{"compound": "P4/nmm HfSiS(001) on P63/mmc LiNbO2(0001)", "method": "r2SCAN+rVV10 with HSE06 band edges", "remark": "this method failed a lab check: a barrier's change between two metals on one substrate", "electron barrier [eV]": 2.18, "hole barrier [eV]": 0.179}
{"compound": "hexagonal TaS2(0001) contact to cubic BaSe(100)", "method": "r2SCAN+rVV10 with HSE06 band edges", "remark": "this method failed a lab check: a barrier's change between two metals on one substrate", "electron barrier [eV]": 2.43, "hole barrier [eV]": 0.24}
{"compound": "In–CdS(10-10) interface", "method": "r2SCAN with HSE06 band edges", "remark": "this method failed a lab check: a barrier's change between two contacts on one III–V crystal; this method failed a lab check: a barrier's change between two nitrides or other such compounds on Si or Ge", "electron barrier [eV]": 0.0512, "hole barrier [eV]": 2.11}
{"compound": "B2 VTc(110) contact to 2H-AgAlO2(10-10)", "method": "r2SCAN+rVV10 with HSE06 band edges", "remark": "this method failed a lab check: a barrier's change between two metals on one substrate", "electron barrier [eV]": 0.578, "hole barrier [eV]": 2.30}
{"compound": "Sc2O3/1L MoTe2 interface", "method": "r2SCAN with hybrid band edges", "remark": "a learned potential made the glass; this method failed its lab check", "electron barrier [eV]": 2.34, "hole barrier [eV]": 2.064}
{"compound": "TiC–c-BN(001) interface", "method": "r2SCAN with HSE06 band edges", "remark": "this method failed its lab check", "electron barrier [eV]": 2.02, "hole barrier [eV]": 3.76}
{"compound": "MoIr–CdSe(0001) interface", "method": "r2SCAN with HSE06 band edges", "remark": "this method failed its lab check", "electron barrier [eV]": -0.30, "hole barrier [eV]": 1.71}
{"compound": "hexagonal Ti(0001) contact to orthorhombic Sb2S3(101)", "method": "r2SCAN+rVV10 with HSE06 band edges", "remark": "this method failed a lab check: a barrier's change between two metals on one substrate", "electron barrier [eV]": 0.829, "hole barrier [eV]": 0.956}